Computed values

Na4SrCS [P-6m2] | GGA-PBEsol | unit cell volume (7 atoms): 163.0 Å³ | volume per atom: 23.28 Å³